Formula & Space group & System & Method & Remark & Result \\
\hline
Li5CrO4 & #10 & - & r2SCAN+U & - & distance to the next valence band of its spin 0.00 eV \\
pyrochlore Cd2Sb2O7 & - & at 300 kelvin & r²SCAN & - & median free path (heat carriers) 43 nm; median speed (heat carriers) 3.0 km/s; median lifetime (heat carriers) 16 ps \\
Rb2PtI5 & #65 & - & r2SCAN+rVV10 & - & volume 42.0 Å³/atom \\
AlGaAs2(001) contacted by Yb & - & - & r2SCAN with HSE06 band edges & this method failed a lab check: a barrier's change between two contacts on one III–V crystal; this method failed a lab check: a barrier's change between two nitrides or other such compounds on Si or Ge & electron barrier 0.14 eV; hole barrier 1.60 eV \\
K2NaMoF6(210) surface & #225 & terminated by a half-occupied layer of K2F2 over NaMoF4, from the bulk band edges & HSE & - & surface ionization energy 4.01 eV \\
Sr2CuZn4Ga3 & #115 & - & r²SCAN & - & states at the Fermi level per eV per atom of its element (Sr 4d) 0.61; states at the Fermi level per eV per atom of its element (Cu 3d) 0.094; states at the Fermi level per eV per atom of its element (Zn 3d) 0.013; states at the Fermi level per eV per atom of its element (Ga 4s) 0.035; states at the Fermi level per eV per atom of its element (Ga 4p) 0.54 \\
eta-Ta2N3 & #62 & - & r²SCAN & - & resistivity times mean free path along worst axis 52.3 ×10⁻¹⁶ Ω m² \\
AgAu5 & #65 & - & r²SCAN & - & states at Fermi level with spin-orbit coupling 0.27 per eV per atom \\
LaRu2Al3 & #63 & - & r²SCAN & - & states at the Fermi level per eV per atom of its element (La 5d) 0.74; states at the Fermi level per eV per atom of its element (La 4f) 0.084; states at the Fermi level per eV per atom of its element (Ru 4d) 0.93; states at the Fermi level per eV per atom of its element (Al 3p) 0.29 \\
MgPt4PdSb & #123 & under biaxial strain of +1.5% in the (001) plane & v2-sregTM & - & density of states within about 0.2 eV of the Fermi level 0.391 states/eV per atom \\
HfPt2Ga2 & #59 & - & r²SCAN & - & colour CIELAB (L*) 76; colour CIELAB (a*) -2; colour CIELAB (b*) 2; colour CIELAB (C*) 3 \\
a-SiN1.333 & - & Au_Si & HSE & this method missed its lab check in oxides; a learned potential made the glass; only 3 of 6 sites gave a value & standard deviation over sites of the vertical level above valence band (charge -1 to 0) 0.11 eV \\
TiVC2 & #59 & - & r²SCAN & - & resistivity at 300 K 36.9 μΩ cm \\
Sr2CaWO6 & P21/c & - & r²SCAN & - & bulk modulus 127 GPa \\
Hf0.65Zr0.35Se3 & P21/m & random alloy & HSE & - & gaps to the conduction edge at other points (zone-boundary point k = (0.5, 0, −0.5)) 1.04 eV; gaps to the conduction edge at other points (zone-boundary point k = (0, 0, 0.5)) 1.32 eV \\
BaPtGa2 & Cmcm & - & r²SCAN & - & shear modulus 24.5 GPa; Young's modulus 65.1 GPa; Poisson ratio 0.33; density 8.25 g/cm³; hydrostatic bulk modulus 61.6 GPa; universal anisotropy index 1.2 \\